Calculated properties

trigonal Dy2O2Te (space group No. 164) was studied in DFT-PBE, where its ρ_calc equals 8.39 g/cm^3 and its signed distance to the hull of all other phases (positive above) equals 80 meV per atom.

Within PET-MAD-S 1.6 (machine-learned potential), orthorhombic GaAl3PAs3 (space group No. 38) is found to have a formation energy of -0.6 eV/atom.

Within DFT-PBEsol, Ti2TaNbC4 (space group P4/mmm) is found to have a frequency of the lowest Γ-point optical mode (negative values denote imaginary frequencies) of 134.5 1/cm, a basal-plane ρ_e-ph at room temperature of 15.21 μΩ-cm, a 300 K lattice-scattering resistivity along c of 22.21 μΩ-cm, an electron-phonon mass enhancement parameter λ of 0.492 and an electronic mean free path ℓ at room temperature of 6.877 nm.

A neutral Ni vacancy (site 2 of 2) in Ni6MnO8 (space group R-3m) (30-atom cell) was studied in PBEsol+U, where its maximum local spin moment equals 3.066 Bohr magnetons.

Within r2SCAN+rVV10, trigonal Mg2PBr (space group No. 156) is found to have a ρ_calc of 2.91 g/cm^3 and an atomization energy per atom of 3.27 eV/atom.

monoclinic Au3TeBr (space group No. 11) was studied in r2SCAN+rVV10, where its magnetization M equals 0.0 μB per atom.

Within VASP (PBEsol with hybrid band edges), 4H-SiC, doped with 10^17 cm⁻³ Al, grown at 1700 °C with anion share 0.5 and 10^−1 bar of hydrogen, annealed at 1200 °C (remark: hydrogen from H2 or its compound with the anion, whichever gives it the lower chemical potential; in holes, at the solubility limit) is found to have a log10 doping limit (cm⁻³) of 16.88.

A (1 0 0)-oriented surface of tetragonal SnGeO4 (space group No. 113) (slab thickness = 7.0 Å) was studied in PBE+D3(BJ) (remark: doubtful: it includes the strain energy of another functional's geometry), where its surface energy γ equals 1.2 J/m2.

trigonal Ac2Mg3N4 (space group No. 164) was studied in DFT-r2SCAN, where its ρ_calc equals 6.40 g/cm^3, its signed distance to the hull of all other phases (positive above) equals 216 meV per atom and its atomization energy per atom equals 4.35 eV/atom.

Within HSE06@PBE, monoclinic W2SSe2Te (space group No. 8) (strained +3.6% in shear between [001] and [010]) is found to have a calculated energy band gap of 1.3 eV.

rhombohedral Mg3Ni2F12 (space group No. 146) was studied in r2SCAN+U, where its ρ_calc equals 3.76 g/cm^3 and its signed distance to the hull of all other phases (positive above) equals 36 meV per atom.

rhombohedral AuScO2 (space group No. 166) was studied in DFT-HSE06, where its calculated energy band gap equals 3.0 eV.